Simulation summary

Q: What does DFT (LDA) give for PdNi<sub>3</sub> (No. 12) (NM calculation)?
A: The mean Fermi velocity is 1.735 10⁵ m/s.